Calculated properties

Sr2Tc3O8 (strontium technetium oxide) (#65) | HSE06 | volume: 12.0 Å³/atom
NaIrO3 (sodium iridium oxide) (#63) | PBEsol | volume: 11.2 Å³/atom
Gd3GaO (Pm-3m) | PBEsol+SOC | density of states within about 0.4 eV of the Fermi level: 1.547 states/eV per atom | largest spin moment on one atom: 6.738 μB | largest orbital moment on one atom, in size: 0.093 μB
P63/mmc PtSb(10-10) contact to I-42m Cu2ZnSiTe4(001) | r²SCAN+rVV10 with HSE06 band edges (remark: this method failed a lab check: a barrier's change between two metals on one substrate) | electron barrier: 0.73 eV | hole barrier: 0.15 eV
SrMgCoF6 (strontium magnesium cobalt fluoride) (#163) | HSE06 | computed band gap: 5.23 eV
CaCo2BP (#107), Mn atom occupying a Co lattice site (Mn_Co), on 1 of 10 sublattice sites | r2SCAN | density of states within about 0.4 eV of the Fermi level: 0.437 states/eV per atom
CdZn4Se4S (R3m) | r²SCAN+rVV10 | volume: 22.9 Å³/atom
Nb2O2(Se2O5)(SeO3)2 (#7), vacant O site (Va_O), Wyckoff position 2a (0.59, 0.1, 0.33) | r²SCAN with HSE06 band edges (remark: further charges may be stable) | zero phonon line (hole capture at charge 0): 1.92 eV | relaxation energy (hole capture at charge 0): 0.99 eV | mean phonon energy (hole capture at charge 0): 66 meV | classical barrier to nonradiative capture (hole capture at charge 0): 0.21 eV | emission peak if radiative (hole capture at charge 0): 0.92 eV | emission width at 300 K (hole capture at charge 0): 0.65 eV
painite (CaAl9ZrO15(BO3)), neutral vacant Ca site (Va_Ca), Ca-rich | r2SCAN | formation energy: 10.21 eV
A15 V3Ga (Pm-3n) | BLYP | volume: 14.2 Å³/atom
CuAu6Ge (copper gold germanide) (#139) | r2SCAN | reflectance (450 nm): 55 % | reflectance (550 nm): 64 % | reflectance (633 nm): 70 % | reflectance (650 nm): 72 %
Sn5GeCl12 (#12) | r²SCAN+rVV10 | electrons per atom (filled shells, Cl 3p): 5.4 | band centre from the valence band top (filled shells, Cl 3p): -2.64 eV
Rb3K3HgF8 (rubidium potassium mercury fluoride) (#166) | r2SCAN | mean electron effective mass: 0.93 m_e
BaTiIrO6 (barium titanium iridium oxide) (#149), temp. 600 K | r2SCAN | median free path (heat carriers): 7.5 nm | median speed (heat carriers): 2.5 km/s | median lifetime (heat carriers): 3.2 ps
β-AlGaO3/β-Al1.5In0.5O3 on β-AlGaO3(010) | a dielectric-dependent hybrid + spin-orbit coupling (remark: this method failed a lab check: barrier for holes) | hole barrier from the first layer into the second: 0.237 eV
Ta-Nb-Rh compound TaNb14Rh (#123), neutral vacant Nb site (Va_Nb) (site 5 of 5), simulation box of 32 atoms | r2SCAN | density of states within about 0.4 eV of the Fermi level: 1.068 states/eV per atom
Na2AuSb (sodium gold antimonide) (#63), Sb self-interstitial (Sb_i), at the allowed chemical potentials that minimize its formation energy | r²SCAN+rVV10 with HSE06 band edges | formation energy with Fermi level in mid gap: 2.00 eV
Mg-In-Al compound Mg3In4Al (#139) | r2SCAN | nearest neighbours (In–Al): 3.11 Å | nearest neighbours (Mg–In): 3.11 Å
Tl2Te (thallium telluride) (#12), at the lattice parameters of In2Te | r2SCAN | lowest optical phonon at the zone centre (negative if imaginary): 12.16 cm⁻¹
Nb3Cr8Al (P3m1) | r2SCAN | electrons per atom (filled shells, Nb 4d): 4.2 | band centre from the Fermi level (filled shells, Nb 4d): -2.24 eV | electrons per atom (filled shells, Cr 3d): 5.2 | band centre from the Fermi level (filled shells, Cr 3d): -1.93 eV | electrons per atom (filled shells, Al 3p): 2.3 | band centre from the Fermi level (filled shells, Al 3p): -3.14 eV
SrPt2SnGe (P4/nmm) | PBEsol | density of states within about 0.2 eV of the Fermi level: 0.458 states/eV per atom
In2S3 (indium sulfide) (#9) | r²SCAN and r²SCAN+rVV10 | static dielectric constant: 10.0; vs expt.: In2S3 (β, I41/amd): static permittivity 13.5 (300 K, n-type)
NbTi2MoB4 (niobium titanium molybdenum boride) (#38) | HSE06 | computed band gap: 0.00 eV
M-type HoTaO4, Zr atom occupying a Ho lattice site (Zr_Ho), at the allowed chemical potentials that minimize its formation energy | r²SCAN with HSE06 band edges | formation energy with Fermi level at valence band top (charge +1): -4.04 eV | formation energy with Fermi level at valence band top (charge -1): 6.21 eV
C16H22CdN4O8 (#2) | HSE06 | computed least direct gap: 3.27 eV | computed band gap with spin-orbit coupling: 3.18 eV
BaZr(PO4)2 (P-3m1), electrons | r²SCAN + spin-orbit coupling | Seebeck coefficient at 300 K (doping 1e+18 per cm³): -498 μV/K | Seebeck coefficient at 300 K (doping 1e+19 per cm³): -302 μV/K | Seebeck coefficient at 300 K (doping 1e+20 per cm³): -131 μV/K | Seebeck coefficient at 300 K (doping 1e+21 per cm³): -27 μV/K
α-Al2O3, Cr atom occupying an Al lattice site (Cr_Al) | DD-RSH-CAM (remark: further charges may be stable) | transition level above valence band (-1/-2): 9.64 eV
BaIn4F12 (barium indium fluoride) (#229) | r2SCAN | field gradient Vzz (Ba): 0.00 ×10²¹ V/m² | field gradient Vzz (In): -5.85 ×10²¹ V/m² | field gradient's asymmetry (In): 0.00 | quadrupole coupling size (In): 109 MHz | highest NQR line (In): 18.2 MHz | field gradient Vzz (F): 12.0 ×10²¹ V/m²
L10 MnIr (P4/mmm), dilute Ga solute | r2SCAN (remark: it replaces Ir) | heat of solution at saturation: -0.39 eV | change of volume: 2.3 Å³ per solute atom
YNi2Ga2 (I4/mmm) | r2SCAN | interband ε2 (3 eV): 10 | interband ε2 (5 eV): 6.7
WSe2 on InSe | r²SCAN+rVV10 with HSE06 band edges | electron barrier from the lower sheet into the upper: 0.521 eV
Zr-Os-Zn compound Zr2Os3Zn (#194), (10-12) face | r2SCAN | surface energy: 2.32 J/m2